Crystal	Space group	Case	Method	Volume that one added O atom takes up [Å³]	Change of the cell's net moment with one O atom added [μB]
Ni2GeSi	P2_1/m, #11	O_i defect	r2SCAN meta-GGA	12.9	0.00